First-principles data

crystal & space group & theory & result \\
\hline
orthorhombic Ga$_{16}$Y$_{7}$Sb & Amm2, #38 & r2SCAN & volume of the conventional unit cell (48 atoms) 1014 Å³ \\
rhombohedral Cd$_{3}$Mg$_{2}$STe$_{4}$ & R3m, #160 & HSE06 & unit cell volume (hexagonal axes) 972.9 Å³; number of formula units Z 3 \\
hexagonal Nb$_{5}$P$_{6}$ & P6$_{3}$/mcm, #193 & PBEsol & unit-cell volume (22 atoms) 360.7 Å³ \\
SrTe2 & C2/c & PBEsol & volume of the conventional unit cell 419.6 Å³; number of formula units Z 4 \\